* Pd$_{4}$MgLa$_{2}$Ge$_{3}$ (space group No. 115): r²SCAN interband imaginary permittivity ε″ at 3 eV 8.5, interband imaginary permittivity ε″ at 5 eV 6.4
* Pt$_{2}$Ru$_{2}$Ni (space group No. 139): r²SCAN interband imaginary permittivity ε″ at 3 eV 18, interband imaginary permittivity ε″ at 5 eV 5.7
* La2Ni2Al (space group C2/c): r²SCAN interband imaginary permittivity ε″ at 3 eV 15, interband imaginary permittivity ε″ at 5 eV 5.4
* CoNdSi$_{3}$ (space group No. 107): r²SCAN interband imaginary permittivity ε″ at 0.5 eV 41, interband imaginary permittivity ε″ at 0.75 eV 32, interband imaginary permittivity ε″ at 1 eV 22, interband imaginary permittivity ε″ at 1.25 eV 27, interband imaginary permittivity ε″ at 1.5 eV 36, interband imaginary permittivity ε″ at 2 eV 25
* Ti3SiC (space group Pnma): r²SCAN interband imaginary permittivity ε″ at 0.5 eV 51, interband imaginary permittivity ε″ at 0.75 eV 34, interband imaginary permittivity ε″ at 1 eV 24, interband imaginary permittivity ε″ at 1.25 eV 19, interband imaginary permittivity ε″ at 1.5 eV 17, interband imaginary permittivity ε″ at 2 eV 16
* ZnSrSb$_{2}$ (space group No. 129): r²SCAN+rVV10 interband imaginary permittivity ε″ at 0.5 eV 10, interband imaginary permittivity ε″ at 0.75 eV 20, interband imaginary permittivity ε″ at 1 eV 7.1, interband imaginary permittivity ε″ at 1.25 eV 3.1, interband imaginary permittivity ε″ at 1.5 eV 2.6, interband imaginary permittivity ε″ at 2 eV 4.3
* FeV$_{4}$ (space group No. 12): r²SCAN interband imaginary permittivity ε″ at 3 eV 25, interband imaginary permittivity ε″ at 5 eV 9.1
* Zn$_{4}$Au$_{3}$Ni$_{2}$ (space group No. 12): r²SCAN interband imaginary permittivity ε″ at 0.5 eV 38, interband imaginary permittivity ε″ at 0.75 eV 25, interband imaginary permittivity ε″ at 1 eV 20, interband imaginary permittivity ε″ at 1.25 eV 22, interband imaginary permittivity ε″ at 1.5 eV 23, interband imaginary permittivity ε″ at 2 eV 15
* AgPtB (space group No. 166): r²SCAN interband imaginary permittivity ε″ at 0.5 eV 9.6, interband imaginary permittivity ε″ at 0.75 eV 59, interband imaginary permittivity ε″ at 1 eV 40, interband imaginary permittivity ε″ at 1.25 eV 30, interband imaginary permittivity ε″ at 1.5 eV 28, interband imaginary permittivity ε″ at 2 eV 23
* NiYSiN (space group No. 129): r²SCAN interband imaginary permittivity ε″ at 0.5 eV 32, interband imaginary permittivity ε″ at 0.75 eV 22, interband imaginary permittivity ε″ at 1 eV 9.9, interband imaginary permittivity ε″ at 1.25 eV 12, interband imaginary permittivity ε″ at 1.5 eV 6.6, interband imaginary permittivity ε″ at 2 eV 4.6
* Ga$_{5}$In$_{2}$ (space group No. 12): r²SCAN interband imaginary permittivity ε″ at 0.5 eV 141, interband imaginary permittivity ε″ at 0.75 eV 96, interband imaginary permittivity ε″ at 1 eV 78, interband imaginary permittivity ε″ at 1.25 eV 72, interband imaginary permittivity ε″ at 1.5 eV 55, interband imaginary permittivity ε″ at 2 eV 30
* PdRh$_{2}$ (space group No. 164): r²SCAN interband imaginary permittivity ε″ at 0.5 eV 225, interband imaginary permittivity ε″ at 0.75 eV 121, interband imaginary permittivity ε″ at 1 eV 67, interband imaginary permittivity ε″ at 1.25 eV 44, interband imaginary permittivity ε″ at 1.5 eV 34, interband imaginary permittivity ε″ at 2 eV 25